Calculated properties

the Bethe-Salpeter equation (on r2SCAN's bands) run on Na₂Ba₂TeF₄ (space group Cmmm) finished: BSE binding energy of the lowest singlet exciton = 0.763 eV, splitting between the lowest singlet and the lowest bright exciton = 0.000 meV, energy of the lowest singlet exciton relative to the lowest triplet = 99.8 meV
HSE06 run on B₃BiAsSb(112̄0) surface (space group P3m1), 3.7 Å thick layer finished: surface ionization potential (IP) = 5.4 eV